| formula | symmetry | case | method | coefficient of the T-linear term in the electronic heat capacity [mJ/(mol K²)] |
|---|---|---|---|---|
| Ti2TaB6 | P6/mmm | - | PBEsol+DMFT | 5.040 |
| MnNi$_3$S$_4$ | P$\bar{4}$3m | biaxially strained by -2.25% in the (110) plane | PBEsol+DMFT | 10.536 |